Computed values

formula, space group, system, theory, remark, result, measured
PdAg4Au5, P4/mmm, -, r²SCAN, -, density of states at the Fermi level with spin-orbit coupling 0.31 per eV per atom, -
InAl2N3, P-3m1, at 3 GPa, PET-MAD-S 1.6 (machine-learned potential), -, cell volume per atom 9.6 Å³/atom, -
Y2CuTe, -, "(010) film, about 11 Å thick (on the ordered crystal's own axes), with S for the outermost Te", r²SCAN, -, density of electronic states g(E) within roughly 0.2 eV on either side of the Fermi level 0.670 states/eV per atom, -
Ag4Mg5In, P4/mmm, -, SCAN+rVV10, -, cell volume per atom 18.3 Å³/atom, -
CaBi2O6, P-31m, +0.5% biaxial strain parallel to (10-10), r²SCAN, -, cell volume per atom 14.9 Å³/atom, -
CaMn4Al8, I4/mmm, -, r²SCAN, -, electric field gradient (EFG) V_zz at calcium nuclei 1.56 ×10²¹ V/m²; Ca-site field-gradient asymmetry parameter 0.06; Ca quadrupolar coupling constant C_Q (absolute value) 1.54 MHz; Ca NQR frequency ν_NQR (highest line) 0.329 MHz; electric field gradient (EFG) V_zz at manganese nuclei -5.86 ×10²¹ V/m²; Mn-site field-gradient asymmetry parameter 0.44, -
β-silicon nitride, P63/m, oxygen–germanium defect pair (O_i–Ge_Si), HSE06, the host may rearrange around Ge_Si–O_i(-2), metastable (−/2−) defect level above the top of the valence band 2.25 eV; metastable (−/2−) defect level below the bottom of the conduction band 3.52 eV, -
Sr2Pd2Ga, Immm, -, r²SCAN, -, bulk modulus B 53 GPa, -
Ti3Mo2Ru5, P4/mmm, -, MACE-MPA-0 (machine-learned potential), -, cell volume per atom 14.7 Å³/atom, -
FeSbAs, P21/c, -, r²SCAN, -, cell volume per atom 18.4 Å³/atom, -
Tl2TcI4Br2, C2/m, -, r2SCAN+rVV10, -, energy offset ΔE to the next same-spin valence band 0.06 eV, -
Ba3ZnIrO6, C2/c, -, r²SCAN, -, formation energy -2.19 eV atom⁻¹, -
Y2MgZn6, P-3m1, -, r²SCAN, -, spectral extent of optical hyperbolicity 0.00 eV; average interband ε₂ between 800 and 2500 nm 48, -
BaOs(PO4)2, C2/m, -, r²SCAN, -, Ba 5p orbital occupancy per atom 6.0; normalized first moment of the occupied Ba 5p projected density of states about the VBM -12.32 eV; Os 5d orbital occupancy per atom 5.6; normalized first moment of the occupied Os 5d projected density of states about the VBM -3.69 eV; P 3p orbital occupancy per atom 1.0; normalized first moment of the occupied P 3p projected density of states about the VBM -7.19 eV, -
β-plutonium(III) oxide, -, -, r²SCAN, -, energy above the hull (EAH) 54 meV per atom; cohesive energy E_c 6.38 eV atom⁻¹; crystal density 11.94 g/cm3; heat of formation with spin-orbit effects included -3.352 eV atom⁻¹, "density = 11.47 g/cm³ (β, hexagonal), formation enthalpy = -1715.4 kJ/mol, or -3.5558 eV/atom (beta)"
Sr4Mg3F14, P-62m, holes, r2SCAN with spin–orbit coupling, "The holes are so heavy that they may hop rather than move in bands, which the calculation assumes", thermopower at room temperature for a doping level of 1e+18 cm⁻³ 757 μV K⁻¹; thermopower at room temperature for a doping level of 1e+19 cm⁻³ 559 μV K⁻¹; thermopower at room temperature for a doping level of 1e+20 cm⁻³ 364 μV K⁻¹; thermopower at room temperature for a doping level of 1e+21 cm⁻³ 185 μV K⁻¹, -
Rh3SnB, I4/mcm, -, r²SCAN, -, unscreened plasma frequency 2.18 eV; RMS Fermi velocity 3.21 ×10⁵ m/s; resistivity–mean free path product (ρλ) 35.5 ×10⁻¹⁶ Ω m²; smallest intraband plasma frequency 1.68 eV; highest plasma frequency ω_p in any direction 2.39 eV; ρ_0λ along the best axis 30.6 ×10⁻¹⁶ Ω m², -
GaAlSbAs, R3m, -, r2SCAN with spin–orbit coupling, "The undoped crystal's own electrons and holes change the coefficient by 10 μV/K or more up to 10¹⁹ per cm³ at 300 K, up to 10¹⁹ at 600 K and up to 10²⁰ at 900 K, and the second set's often at heavier doping and lower temperature too. Those values, of which some even have their sign reversed, hang on the gap, and on giving electrons and holes the same relaxation time. r2SCAN usually makes a gap too narrow. HSE06 gives these bands a gap of 0.04 eV", "conductivity-to-relaxation-time ratio (undoped, a direction, 300 K) 0.90 ×10¹⁸ per Ω m s; conductivity-to-relaxation-time ratio (undoped, a direction, 600 K) 2.7 ×10¹⁸ per Ω m s; conductivity-to-relaxation-time ratio (undoped, a direction, 900 K) 5.0 ×10¹⁸ per Ω m s; ratio of c-axis electrical conductivity to relaxation time at room temperature without doping 0.65 ×10¹⁸ per Ω m s; ratio of c-axis electrical conductivity to relaxation time at 600 K without doping 1.5 ×10¹⁸ per Ω m s; ratio of c-axis electrical conductivity to relaxation time at 900 K without doping 2.3 ×10¹⁸ per Ω m s", -
Ca2RuZn3, R-3m, -, PBEsol, -, bulk resistivity at room temperature 38.2 μΩ-cm, -
(11-20)-oriented VGaO2 surface, R-3m, d_slab = 5.5 Å, r²SCAN, -, vacuum work function 4.21 eV, -
MnFe3Co4, Im-3m, "neutral missing cobalt atom (VCo), Co-rich regime", r²SCAN, -, formation energy of the unrelaxed defect 2.49 eV; change in net magnetic moment -2.7 Bohr magnetons, -
CuAlCl4, P-42c, -, r²SCAN, -, formation energy -1.40 eV atom⁻¹, -
CsBiMo2O8, Pccm, -, r²SCAN, -, cell volume per atom 16.9 Å³/atom, -
HfRuIrSi2, I-4m2, -, r²SCAN, -, elastic tensor component C33 389.7 GPa; elastic tensor component C44 81.80 GPa; ν (Hill average) 0.301; polycrystalline longitudinal sound velocity 5.578 km/s; polycrystalline transverse sound velocity 2.974 km/s; Debye temperature Θ_D from the average sound velocity 398.4 K, -
RbPb2BiCl8, P2/m, -, r2SCAN with spin–orbit coupling, -, spin-splitting energy ΔE (VB) 0.00 meV; valence-band linear Rashba/Dresselhaus spin-splitting coefficient 0.00 eV Å; conduction-band spin splitting 0.00 meV; spin-splitting strength α in the conduction band 0.00 eV Å, -
(11-20)-oriented BaFe2Al9 surface, P6/mmm, "top layer 2 Al, then 2 Al and BaFe2Al3 and, on the other side, top layer 2 Al, then BaFe2Al3", r²SCAN, -, surface energy γ̄ (mean of top and bottom surfaces) 1.35 J m⁻²; half the trace of the mean surface stress tensor (tensile positive) 0.0 N/m, -
Ba2NF, R-3m, holes, HSE06 with spin–orbit coupling, -, thermopower at 900 K for a doping level of 1e+18 cm⁻³ 884 μV K⁻¹; thermopower at 900 K for a doping level of 1e+19 cm⁻³ 686 μV K⁻¹; thermopower at 900 K for a doping level of 1e+20 cm⁻³ 487 μV K⁻¹; thermopower at 900 K for a doping level of 1e+21 cm⁻³ 290 μV K⁻¹, -
C7H9NO2, P-1, -, r2SCAN+rVV10, -, m_h* (20° from b) 3.2 m_0; hole effective mass m_h* at 22° to the [10−1] axis 8.3 m_0; hole effective mass m_h* at 5° to the [101] axis 9.4 m_0, -
Pb3SnSe4, P4/mmm, -, r2SCAN+rVV10, -, Se 4p orbital occupancy per atom 4.6; Se 4p-band center vs. E_F (occupied states) -3.12 eV, -
Ac2ClF5, Immm, -, HSE06, -, calculated energy band gap 7.43 eV, -
Mn4Ga2CN, P-3m1, -, r²SCAN, -, Mn 3d orbital occupancy per atom 5.5; Mn 3d-band center vs. E_F (occupied states) -3.09 eV; Ga 4s orbital occupancy per atom 1.2; Ga 4s-band center vs. E_F (occupied states) -6.85 eV; Ga 4p orbital occupancy per atom 2.3; Ga 4p-band center vs. E_F (occupied states) -3.74 eV, -
V12Zn3Al, Pmmm, -, r²SCAN, -, DOS at E_F 0.95 per eV per atom, -